* KLaTe2 (space group R-3m): HSEsol ΔH$_f$ -1.69 eV atom⁻¹
* HgPb3S2Se2 (space group Pmm2): DFT (PBEsol) ΔH$_f$ -0.41 eV atom⁻¹
* CsRbCuF$_4$ (space group Cmcm): r²SCAN+U average Bader volume of Cs 32.7 Å³, average Bader volume of Rb 25.8 Å³, average Bader volume of Cu 8.8 Å³, average Bader volume of F 14.4 Å³
* MnRe$_3$Ga$_4$Si$_4$ (space group I4mm): SOGGA11 ΔH$_f$ -0.20 eV atom⁻¹